| crystal | space group | functional | remark | result |
|---|---|---|---|---|
| HfTi₂GeC₄ | P3m1 | SevenNet-0 (machine-learned potential) | doubtful: it relaxed to a cell whose proportions differ from the given one's by over 8% | cell volume V 106.1 Å³; number of formula units Z 1 |
| CuCoB₂O₅ | P-1 | r2SCAN+U | - | unit cell volume 356.4 Å³; number of formula units Z 4 |